Computed values

Mg5ZnN4 (Pmmn) by DFT (r2SCAN) -> rms displacement of Mg along the a axis at 298 K 0.081 Å, square root of the b-axis mean-square displacement of Mg at 298 K 0.082 Å, rms thermal displacement of Mg atoms parallel to c at 298 K 0.071 Å, rms displacement of Zn along the a axis at 298 K 0.073 Å, square root of the b-axis mean-square displacement of Zn at 298 K 0.073 Å, rms thermal displacement of Zn atoms parallel to c at 298 K 0.087 Å
GaFeMgO₄ (Imma) by r2SCAN+U -> rms displacement of Ga along the a axis at 298 K 0.067 Å, square root of the b-axis mean-square displacement of Ga at 298 K 0.059 Å, rms thermal displacement of Ga atoms parallel to c at 298 K 0.063 Å, rms displacement of O along the a axis at 298 K 0.070 Å, square root of the b-axis mean-square displacement of O at 298 K 0.069 Å, rms thermal displacement of O atoms parallel to c at 298 K 0.069 Å
Sr2Mn2OSe2F2 (I4/mmm) by DFT (r2SCAN) -> rms thermal displacement of Se atoms parallel to c at 298 K 0.091 Å, u_rms,⊥c(Se, 298 K) 0.100 Å, rms thermal displacement of F atoms parallel to c at 298 K 0.116 Å, u_rms,⊥c(F, 298 K) 0.098 Å
Eu₄OCl₆ (P6₃mc) by r2SCAN+rVV10 -> rms thermal displacement of Eu atoms parallel to c at 298 K 0.119 Å, u_rms,⊥c(Eu, 298 K) 0.114 Å, rms thermal displacement of O atoms parallel to c at 298 K 0.111 Å, u_rms,⊥c(O, 298 K) 0.102 Å, rms thermal displacement of Cl atoms parallel to c at 298 K 0.134 Å, u_rms,⊥c(Cl, 298 K) 0.126 Å
ZrSe₂ (zirconium diselenide) (R3̄m) by r2SCAN+rVV10 -> rms thermal displacement of Zr atoms parallel to c at 298 K 0.144 Å, u_rms,⊥c(Zr, 298 K) 0.089 Å, rms thermal displacement of Se atoms parallel to c at 298 K 0.112 Å, u_rms,⊥c(Se, 298 K) 0.097 Å
GaNiDy₃Se₇ (P6₃) by DFT (r2SCAN) -> rms thermal displacement of Dy atoms parallel to c at 298 K 0.097 Å, u_rms,⊥c(Dy, 298 K) 0.101 Å, rms thermal displacement of Ni atoms parallel to c at 298 K 0.104 Å, u_rms,⊥c(Ni, 298 K) 0.101 Å, rms thermal displacement of Ga atoms parallel to c at 298 K 0.085 Å, u_rms,⊥c(Ga, 298 K) 0.099 Å
Sr2FePtO6 (P21/c) by r2SCAN+U -> rms displacement of Sr along the a axis at 298 K 0.084 Å, square root of the b-axis mean-square displacement of Sr at 298 K 0.087 Å, rms thermal displacement of Sr atoms parallel to c at 298 K 0.083 Å, rms displacement of Fe along the a axis at 298 K 0.066 Å, square root of the b-axis mean-square displacement of Fe at 298 K 0.066 Å, rms thermal displacement of Fe atoms parallel to c at 298 K 0.065 Å
rhombohedral europium oxyfluoride by DFT (r2SCAN) -> rms thermal displacement of Eu atoms parallel to c at 298 K 0.063 Å, u_rms,⊥c(Eu, 298 K) 0.062 Å, rms thermal displacement of O atoms parallel to c at 298 K 0.077 Å, u_rms,⊥c(O, 298 K) 0.076 Å, rms thermal displacement of F atoms parallel to c at 298 K 0.087 Å, u_rms,⊥c(F, 298 K) 0.089 Å
HfMnCuS₄ (Imma) by DFT (r2SCAN) -> rms displacement of Hf along the a axis at 298 K 0.084 Å, square root of the b-axis mean-square displacement of Hf at 298 K 0.098 Å, rms thermal displacement of Hf atoms parallel to c at 298 K 0.105 Å, rms displacement of S along the a axis at 298 K 0.087 Å, square root of the b-axis mean-square displacement of S at 298 K 0.088 Å, rms thermal displacement of S atoms parallel to c at 298 K 0.097 Å
perovskite holmium scandate by DFT (r2SCAN) -> rms displacement of O along the a axis at 298 K 0.076 Å, square root of the b-axis mean-square displacement of O at 298 K 0.092 Å, rms thermal displacement of O atoms parallel to c at 298 K 0.079 Å
Pt₂PdSrO₆ (Cmmm) by DFT (r2SCAN) -> rms displacement of Sr along the a axis at 298 K 0.092 Å, square root of the b-axis mean-square displacement of Sr at 298 K 0.072 Å, rms thermal displacement of Sr atoms parallel to c at 298 K 0.073 Å, rms displacement of Pd along the a axis at 298 K 0.057 Å, square root of the b-axis mean-square displacement of Pd at 298 K 0.056 Å, rms thermal displacement of Pd atoms parallel to c at 298 K 0.066 Å
Mn(H₂PO₄)₂·2H₂O (P2₁/c) by r2SCAN+U+rVV10 -> rms displacement of Mn along the a axis at 298 K 0.106 Å, square root of the b-axis mean-square displacement of Mn at 298 K 0.092 Å, rms thermal displacement of Mn atoms parallel to c at 298 K 0.097 Å, rms displacement of H along the a axis at 298 K 0.166 Å, square root of the b-axis mean-square displacement of H at 298 K 0.165 Å, rms thermal displacement of H atoms parallel to c at 298 K 0.158 Å